With r2SCAN+rVV10, we obtain for Nb<sub>3</sub>PoBr<sub>7</sub> [No. 156] a layer strain upon isolation from the bulk of 0.0 %, a bulk interlayer spacing of 6.85 angstrom and a min. interlayer contact length of 3.64 angstrom.
Calculations on rubidium tetrafluoroaurate(III) [No. 140] with DFT-r2SCAN yield a C11 of 26.0 GPa, a C12 of 17.0 GPa, a C13 of 22.1 GPa, a C33 of 44.4 GPa, a C44 of 10.3 GPa and a C66 of 9.0 GPa.